Simulation summary

We ran HSE06 + SOC on Mg5Pd10Si16 in F-43m and found that its undoped conductivity σ divided by scattering time τ at 300 K is 40 ×10¹⁸ per Ω m s, its undoped conductivity σ divided by scattering time τ at 600 K is 46 ×10¹⁸ per Ω m s and its undoped conductivity σ divided by scattering time τ at 900 K is 51 ×10¹⁸ per Ω m s.

We ran r²SCAN + SOC on Ag2SiSe3 in Cc and found that its intrinsic σ/τ along the most conductive axis at 900 K is 0.0013 ×10¹⁸ per Ω m s, its σ2/τ (undoped, 900 K) is 0.0010 ×10¹⁸ per Ω m s and its smallest eigenvalue of the σ/τ tensor at zero doping and 900 K is 0.00088 ×10¹⁸ per Ω m s.

When Mg6Ge2Si in Immm is calculated with r²SCAN + SOC (remark: The undoped crystal's own electrons and holes change the coefficient by 10 μV/K or more up to 10¹⁹ per cm³ at 600 K and up to 10²⁰ at 900 K, and the second set's often at heavier doping and lower temperature too. Those values, of which some even have their sign reversed, hang on the gap, and on giving electrons and holes the same relaxation time. r2SCAN usually makes a gap too narrow. HSE06 gives these bands a gap of 0.47 eV), the undoped conductivity σ divided by scattering time τ at 300 K is 0.0014 ×10¹⁸ per Ω m s, the undoped conductivity σ divided by scattering time τ at 600 K is 0.20 ×10¹⁸ per Ω m s and the undoped conductivity σ divided by scattering time τ at 900 K is 1.3 ×10¹⁸ per Ω m s.

We ran r²SCAN + SOC on BaSr3Si2 in Pmc21 (remark: The undoped crystal's own electrons and holes change the coefficient by 10 μV/K or more up to 10¹⁹ per cm³ at 600 K and up to 10²⁰ at 900 K, and the second set's often at heavier doping and lower temperature too. Those values, of which some even have their sign reversed, hang on the gap, and on giving electrons and holes the same relaxation time. r2SCAN usually makes a gap too narrow. HSE06 gives these bands a gap of 0.56 eV) and found that its undoped conductivity σ divided by scattering time τ at 300 K is 0.0017 ×10¹⁸ per Ω m s, its undoped conductivity σ divided by scattering time τ at 600 K is 0.13 ×10¹⁸ per Ω m s and its undoped conductivity σ divided by scattering time τ at 900 K is 0.70 ×10¹⁸ per Ω m s.

We ran r²SCAN + SOC on Tl2Se3 in C2/c (remark: The undoped crystal's own electrons and holes change the coefficient by 10 μV/K or more up to 10¹⁸ per cm³ at 600 K and up to 10¹⁹ at 900 K, and the second set's often at heavier doping and lower temperature too. Those values, of which some even have their sign reversed, hang on the gap, and on giving electrons and holes the same relaxation time. r2SCAN usually makes a gap too narrow. HSE06 gives these bands a gap of 0.97 eV) and found that its intrinsic σ/τ along the most conductive axis at 600 K is 0.011 ×10¹⁸ per Ω m s, its intrinsic σ/τ along the most conductive axis at 900 K is 0.24 ×10¹⁸ per Ω m s, its σ2/τ (undoped, 600 K) is 0.0074 ×10¹⁸ per Ω m s, its σ2/τ (undoped, 900 K) is 0.17 ×10¹⁸ per Ω m s, its smallest eigenvalue of the σ/τ tensor at zero doping and 600 K is 0.0052 ×10¹⁸ per Ω m s and its smallest eigenvalue of the σ/τ tensor at zero doping and 900 K is 0.11 ×10¹⁸ per Ω m s.

When GaAs in P4_2/mnm is calculated with r²SCAN + SOC (remark: The undoped crystal's own electrons and holes change the coefficient by 10 μV/K or more up to 10¹⁸ per cm³ at 900 K, and the second set's often at heavier doping and lower temperature too. Those values hang on the gap, and on giving electrons and holes the same relaxation time. r2SCAN usually makes a gap too narrow. HSE06 gives these bands a gap of 1.24 eV), the σa/τ (undoped, 600 K) is 0.00066 ×10¹⁸ per Ω m s, the σa/τ (undoped, 900 K) is 0.025 ×10¹⁸ per Ω m s, the intrinsic c-axis conductivity normalised by the relaxation time τ at 600 K is 0.00040 ×10¹⁸ per Ω m s and the intrinsic c-axis conductivity normalised by the relaxation time τ at 900 K is 0.016 ×10¹⁸ per Ω m s.

When half-Heusler YNiBi is calculated with HSE06 + SOC, the undoped conductivity σ divided by scattering time τ at 300 K is 0.14 ×10¹⁸ per Ω m s, the undoped conductivity σ divided by scattering time τ at 600 K is 1.7 ×10¹⁸ per Ω m s and the undoped conductivity σ divided by scattering time τ at 900 K is 5.0 ×10¹⁸ per Ω m s.

We ran r²SCAN + SOC on In2GaAs3 in I-4m2 (remark: The undoped crystal's own electrons and holes change the coefficient by 10 μV/K or more up to 10¹⁹ per cm³ at 600 K and up to 10¹⁹ at 900 K, and the second set's often at heavier doping and lower temperature too. Those values, of which some even have their sign reversed, hang on the gap, and on giving electrons and holes the same relaxation time. r2SCAN usually makes a gap too narrow. HSE06 gives these bands a gap of 0.49 eV) and found that its undoped conductivity σ divided by scattering time τ at 600 K is 0.34 ×10¹⁸ per Ω m s and its undoped conductivity σ divided by scattering time τ at 900 K is 1.0 ×10¹⁸ per Ω m s.

We ran r²SCAN + SOC on ordered CdSnSb0.5As1.5 in C2 (remark: The undoped crystal's own electrons and holes change the coefficient by 10 μV/K or more up to 10¹⁹ per cm³ at 300 K, up to 10¹⁹ at 600 K and up to 10²⁰ at 900 K, and the second set's often at heavier doping and lower temperature too. Those values, of which some even have their sign reversed, hang on the gap, and on giving electrons and holes the same relaxation time. r2SCAN usually makes a gap too narrow. HSE06 gives these bands a gap of 0.11 eV) and found that its undoped conductivity σ divided by scattering time τ at 300 K is 0.41 ×10¹⁸ per Ω m s, its undoped conductivity σ divided by scattering time τ at 600 K is 1.2 ×10¹⁸ per Ω m s and its undoped conductivity σ divided by scattering time τ at 900 K is 2.2 ×10¹⁸ per Ω m s.

When CaAs in P-62m is calculated with HSE06 + SOC, the undoped conductivity σ divided by scattering time τ at 300 K is 0.011 ×10¹⁸ per Ω m s, the undoped conductivity σ divided by scattering time τ at 600 K is 0.43 ×10¹⁸ per Ω m s and the undoped conductivity σ divided by scattering time τ at 900 K is 2.0 ×10¹⁸ per Ω m s.

We ran r²SCAN + SOC on BaAs3 in C2/m (remark: The undoped crystal's own electrons and holes change the coefficient by 10 μV/K or more up to 10²⁰ per cm³ at 300 K, up to 10²⁰ at 600 K and up to 10²⁰ at 900 K, and the second set's often at heavier doping and lower temperature too. Those values, of which some even have their sign reversed, hang on the overlap, and on giving electrons and holes the same relaxation time. r2SCAN can close a real gap) and found that its smallest eigenvalue of the σ/τ tensor at zero doping and 300 K is 3.7 ×10¹⁸ per Ω m s, its smallest eigenvalue of the σ/τ tensor at zero doping and 600 K is 5.2 ×10¹⁸ per Ω m s and its smallest eigenvalue of the σ/τ tensor at zero doping and 900 K is 7.0 ×10¹⁸ per Ω m s.

We ran r²SCAN + SOC on Ir2S3 in Pbcn (remark: The undoped crystal's own electrons and holes change the coefficient by 10 μV/K or more up to 10¹⁸ per cm³ at 900 K, and the second set's often at heavier doping and lower temperature too. Those values hang on the gap, and on giving electrons and holes the same relaxation time. r2SCAN usually makes a gap too narrow) and found that its undoped conductivity σ divided by scattering time τ at 600 K is 0.00043 ×10¹⁸ per Ω m s and its undoped conductivity σ divided by scattering time τ at 900 K is 0.023 ×10¹⁸ per Ω m s.

We ran r²SCAN + SOC on AgBiO2 in P2_1/m and found that its undoped conductivity σ divided by scattering time τ at 900 K is 0.0012 ×10¹⁸ per Ω m s.

When Te in R-3 is calculated with r²SCAN + SOC (remark: The undoped crystal's own electrons and holes change the coefficient by 10 μV/K or more up to 10¹⁸ per cm³ at 600 K and up to 10²⁰ at 900 K, and the second set's often at heavier doping and lower temperature too. Those values hang on the gap, and on giving electrons and holes the same relaxation time. r2SCAN usually makes a gap too narrow. HSE06 gives these bands a gap of 0.77 eV), the σa/τ (undoped, 300 K) is 0.00022 ×10¹⁸ per Ω m s, the σa/τ (undoped, 600 K) is 0.16 ×10¹⁸ per Ω m s, the σa/τ (undoped, 900 K) is 1.9 ×10¹⁸ per Ω m s, the intrinsic c-axis conductivity normalised by the relaxation time τ at 300 K is 7.7e-05 ×10¹⁸ per Ω m s, the intrinsic c-axis conductivity normalised by the relaxation time τ at 600 K is 0.061 ×10¹⁸ per Ω m s and the intrinsic c-axis conductivity normalised by the relaxation time τ at 900 K is 0.72 ×10¹⁸ per Ω m s.

When ZnSiSb2 in I-42d is calculated with r²SCAN + SOC (remark: The undoped crystal's own electrons and holes change the coefficient by 10 μV/K or more up to 10¹⁹ per cm³ at 900 K, and the second set's often at heavier doping and lower temperature too. Those values hang on the gap, and on giving electrons and holes the same relaxation time. r2SCAN usually makes a gap too narrow. HSE06 gives these bands a gap of 1.02 eV), the σa/τ (undoped, 600 K) is 0.0088 ×10¹⁸ per Ω m s, the σa/τ (undoped, 900 K) is 0.16 ×10¹⁸ per Ω m s, the intrinsic c-axis conductivity normalised by the relaxation time τ at 600 K is 0.0096 ×10¹⁸ per Ω m s and the intrinsic c-axis conductivity normalised by the relaxation time τ at 900 K is 0.18 ×10¹⁸ per Ω m s.

We ran r²SCAN + SOC on Y2CF2 in P-3m1 (remark: The undoped crystal's own electrons and holes change the coefficient by 10 μV/K or more up to 10¹⁸ per cm³ at 900 K, and the second set's often at heavier doping and lower temperature too. Those values hang on the gap, and on giving electrons and holes the same relaxation time. r2SCAN usually makes a gap too narrow. HSE06 gives these bands a gap of 1.94 eV) and found that its undoped conductivity σ divided by scattering time τ at 900 K is 0.0042 ×10¹⁸ per Ω m s.

We ran HSE06 + SOC on ordered W0.875Mo0.125Se2 in P-6m2 and found that its undoped conductivity σ divided by scattering time τ at 900 K is 0.0021 ×10¹⁸ per Ω m s.

We ran r²SCAN + SOC on CaBi2Te4 in R-3m (remark: The undoped crystal's own electrons and holes change the coefficient by 10 μV/K or more up to 10¹⁸ per cm³ at 300 K, up to 10¹⁹ at 600 K and up to 10²⁰ at 900 K, and the second set's often at heavier doping and lower temperature too. Those values, of which some even have their sign reversed, hang on the gap, and on giving electrons and holes the same relaxation time. r2SCAN usually makes a gap too narrow. HSE06 gives these bands a gap of 0.16 eV) and found that its σa/τ (undoped, 300 K) is 0.31 ×10¹⁸ per Ω m s, its σa/τ (undoped, 600 K) is 1.4 ×10¹⁸ per Ω m s, its σa/τ (undoped, 900 K) is 3.0 ×10¹⁸ per Ω m s, its intrinsic c-axis conductivity normalised by the relaxation time τ at 300 K is 0.024 ×10¹⁸ per Ω m s, its intrinsic c-axis conductivity normalised by the relaxation time τ at 600 K is 0.12 ×10¹⁸ per Ω m s and its intrinsic c-axis conductivity normalised by the relaxation time τ at 900 K is 0.28 ×10¹⁸ per Ω m s.

When Ag3SiP7 in P2_1/m is calculated with HSE06 + SOC, the undoped conductivity σ divided by scattering time τ at 600 K is 0.00059 ×10¹⁸ per Ω m s and the undoped conductivity σ divided by scattering time τ at 900 K is 0.024 ×10¹⁸ per Ω m s.

When Cu3NbTe3S in R3m is calculated with HSE06 + SOC, the undoped conductivity σ divided by scattering time τ at 900 K is 0.0015 ×10¹⁸ per Ω m s.

We ran r²SCAN + SOC on Ba2PdO3 in Immm (remark: The undoped crystal's own electrons and holes change the coefficient by 10 μV/K or more up to 10¹⁸ per cm³ at 300 K, up to 10²⁰ at 600 K and up to 10²⁰ at 900 K, and the second set's often at heavier doping and lower temperature too. Those values, of which some even have their sign reversed, hang on the gap, and on giving electrons and holes the same relaxation time. r2SCAN usually makes a gap too narrow. HSE06 gives these bands a gap of 1.70 eV) and found that its undoped conductivity σ divided by scattering time τ at 300 K is 0.018 ×10¹⁸ per Ω m s, its undoped conductivity σ divided by scattering time τ at 600 K is 0.82 ×10¹⁸ per Ω m s and its undoped conductivity σ divided by scattering time τ at 900 K is 3.6 ×10¹⁸ per Ω m s.

When Sb8Se3S9 in P-1 is calculated with r²SCAN + SOC (remark: The undoped crystal's own electrons and holes change the coefficient by 10 μV/K or more up to 10¹⁸ per cm³ at 900 K, and the second set's often at heavier doping and lower temperature too. Those values hang on the gap, and on giving electrons and holes the same relaxation time. r2SCAN usually makes a gap too narrow. In the DFT code and without spin-orbit coupling, HSE06 gives these bands a gap of 1.68 eV), the undoped conductivity σ divided by scattering time τ at 600 K is 4.4e-05 ×10¹⁸ per Ω m s and the undoped conductivity σ divided by scattering time τ at 900 K is 0.0047 ×10¹⁸ per Ω m s.

We ran HSE06 + SOC on Ge3Te2Se in Pmmn and found that its intrinsic c-axis conductivity normalised by the relaxation time τ at 300 K is 0.00018 ×10¹⁸ per Ω m s, its intrinsic c-axis conductivity normalised by the relaxation time τ at 600 K is 0.056 ×10¹⁸ per Ω m s and its intrinsic c-axis conductivity normalised by the relaxation time τ at 900 K is 0.63 ×10¹⁸ per Ω m s.

We ran HSE06 + SOC on Sn3S4 in R-3m and found that its σa/τ (undoped, 300 K) is 140 ×10¹⁸ per Ω m s, its σa/τ (undoped, 600 K) is 150 ×10¹⁸ per Ω m s, its σa/τ (undoped, 900 K) is 160 ×10¹⁸ per Ω m s, its intrinsic c-axis conductivity normalised by the relaxation time τ at 300 K is 50 ×10¹⁸ per Ω m s, its intrinsic c-axis conductivity normalised by the relaxation time τ at 600 K is 49 ×10¹⁸ per Ω m s and its intrinsic c-axis conductivity normalised by the relaxation time τ at 900 K is 50 ×10¹⁸ per Ω m s.